* tetragonal As1 Li2 Se4 Tl1 [No. 121]: DFT-r2SCAN unit cell volume (16 atoms) 411.2 Å³, volume per atom 25.70 Å³